IrLaBr in P-3m1 was studied in r²SCAN+rVV10, where its R at λ = 450 nm equals 38 %, its R at λ = 550 nm equals 40 %, its R at λ = 633 nm equals 36 % and its R at λ = 650 nm equals 37 %.
Within r²SCAN+rVV10, BiZnMg in C2/m is found to have a R at λ = 450 nm of 63 %, a R at λ = 550 nm of 57 %, a R at λ = 633 nm of 57 % and a R at λ = 650 nm of 57 %.
CoTaAs in P-62m was studied in r2SCAN, where its R at λ = 450 nm equals 51 %, its R at λ = 550 nm equals 50 %, its R at λ = 633 nm equals 51 % and its R at λ = 650 nm equals 51 %.
Within r2SCAN, V4Mo3Rh in Pmmm is found to have a R at λ = 450 nm of 58 %, a R at λ = 550 nm of 61 %, a R at λ = 633 nm of 66 % and a R at λ = 650 nm of 66 %.
Within r²SCAN+rVV10, Bi2La4PSe in P2/m is found to have a R at λ = 450 nm of 36 %, a R at λ = 550 nm of 34 %, a R at λ = 633 nm of 31 % and a R at λ = 650 nm of 31 %.
Within r2SCAN, InCuZr4N2 in P-6m2 is found to have a R at λ = 450 nm of 49 %, a R at λ = 550 nm of 47 %, a R at λ = 633 nm of 51 % and a R at λ = 650 nm of 52 %.
RuFe3Nb2 in P63/mmc was studied in r2SCAN, where its R at λ = 450 nm equals 58 %, its R at λ = 550 nm equals 61 %, its R at λ = 633 nm equals 62 % and its R at λ = 650 nm equals 63 %.
AlZn3Y2 in Cm was studied in r2SCAN, where its R at λ = 450 nm equals 44 %, its R at λ = 550 nm equals 49 %, its R at λ = 633 nm equals 54 % and its R at λ = 650 nm equals 55 %.
Within r2SCAN, LuAu2In in Fm-3m is found to have a R at λ = 450 nm of 59 %, a R at λ = 550 nm of 79 %, a R at λ = 633 nm of 83 % and a R at λ = 650 nm of 83 %.
Within r2SCAN, Ga5Rh6Nb in Immm is found to have a R at λ = 450 nm of 51 %, a R at λ = 550 nm of 53 %, a R at λ = 633 nm of 50 % and a R at λ = 650 nm of 50 %.
SnPdSc4O in Cmcm was studied in r2SCAN, where its R at λ = 450 nm equals 44 %, its R at λ = 550 nm equals 50 %, its R at λ = 633 nm equals 50 % and its R at λ = 650 nm equals 49 %.
Ni2Y3Si2 in Immm was studied in r2SCAN, where its R at λ = 450 nm equals 38 %, its R at λ = 550 nm equals 51 %, its R at λ = 633 nm equals 54 % and its R at λ = 650 nm equals 55 %.
Pt7Cu2 in P-31m was studied in r2SCAN, where its R at λ = 450 nm equals 67 %, its R at λ = 550 nm equals 72 %, its R at λ = 633 nm equals 74 % and its R at λ = 650 nm equals 75 %.
Ti5Co in Cmcm was studied in r2SCAN, where its R at λ = 450 nm equals 55 %, its R at λ = 550 nm equals 53 %, its R at λ = 633 nm equals 58 % and its R at λ = 650 nm equals 59 %.
Within r2SCAN, AlZn3Pt4Y2 in P-4m2 is found to have a R at λ = 450 nm of 43 %, a R at λ = 550 nm of 60 %, a R at λ = 633 nm of 66 % and a R at λ = 650 nm of 67 %.
InAg3Sr in Cm was studied in r2SCAN, where its R at λ = 450 nm equals 65 %, its R at λ = 550 nm equals 71 %, its R at λ = 633 nm equals 74 % and its R at λ = 650 nm equals 74 %.
Within r2SCAN, ZrHf2Ca3As6 in C2/m is found to have a R at λ = 450 nm of 28 %, a R at λ = 550 nm of 44 %, a R at λ = 633 nm of 47 % and a R at λ = 650 nm of 46 %.
Within r2SCAN, Pt4Pd4Mn in I4/mmm is found to have a R at λ = 450 nm of 60 %, a R at λ = 550 nm of 64 %, a R at λ = 633 nm of 68 % and a R at λ = 650 nm of 68 %.
YRhGe in Cmcm was studied in r2SCAN, where its R at λ = 450 nm equals 51 %, its R at λ = 550 nm equals 57 %, its R at λ = 633 nm equals 56 % and its R at λ = 650 nm equals 55 %.
AlAu2Y2 in P4/mbm was studied in r2SCAN, where its R at λ = 450 nm equals 46 %, its R at λ = 550 nm equals 50 %, its R at λ = 633 nm equals 68 % and its R at λ = 650 nm equals 69 %.
Within r2SCAN, Pt2Ca3Si4 in C2/m is found to have a R at λ = 450 nm of 37 %, a R at λ = 550 nm of 47 %, a R at λ = 633 nm of 45 % and a R at λ = 650 nm of 45 %.
Within r2SCAN, Zn4Zr3Se in I4/mcm is found to have a R at λ = 450 nm of 51 %, a R at λ = 550 nm of 55 %, a R at λ = 633 nm of 56 % and a R at λ = 650 nm of 56 %.
Within r2SCAN, Zn2Zr3 in C2/m is found to have a R at λ = 450 nm of 55 %, a R at λ = 550 nm of 55 %, a R at λ = 633 nm of 55 % and a R at λ = 650 nm of 55 %.
Within r2SCAN, L10 ZnPt is found to have a R at λ = 450 nm of 48 %, a R at λ = 550 nm of 56 %, a R at λ = 633 nm of 61 % and a R at λ = 650 nm of 62 %.
Within r2SCAN, In3Mg5Ba2 in P-4m2 is found to have a R at λ = 450 nm of 61 %, a R at λ = 550 nm of 56 %, a R at λ = 633 nm of 57 % and a R at λ = 650 nm of 57 %.
Within r2SCAN, InAgSc in P-6m2 is found to have a R at λ = 450 nm of 40 %, a R at λ = 550 nm of 51 %, a R at λ = 633 nm of 60 % and a R at λ = 650 nm of 61 %.
Within r2SCAN, La3Pd2In9 in Immm is found to have a R at λ = 450 nm of 52 %, a R at λ = 550 nm of 54 %, a R at λ = 633 nm of 61 % and a R at λ = 650 nm of 61 %.
HfIrAl5 in P4/mmm was studied in r2SCAN, where its R at λ = 450 nm equals 48 %, its R at λ = 550 nm equals 51 %, its R at λ = 633 nm equals 53 % and its R at λ = 650 nm equals 53 %.
Within r2SCAN, CuPtBaSb2 in P4/nmm is found to have a R at λ = 450 nm of 40 %, a R at λ = 550 nm of 36 %, a R at λ = 633 nm of 34 % and a R at λ = 650 nm of 36 %.
Within r2SCAN, MgPd3Ga in Cmcm is found to have a R at λ = 450 nm of 46 %, a R at λ = 550 nm of 52 %, a R at λ = 633 nm of 65 % and a R at λ = 650 nm of 67 %.
Zn12IrMg6 in R-3 was studied in r2SCAN, where its R at λ = 450 nm equals 70 %, its R at λ = 550 nm equals 72 %, its R at λ = 633 nm equals 74 % and its R at λ = 650 nm equals 75 %.
Sn2IrLa2 in C2/m was studied in r2SCAN, where its R at λ = 450 nm equals 46 %, its R at λ = 550 nm equals 48 %, its R at λ = 633 nm equals 49 % and its R at λ = 650 nm equals 48 %.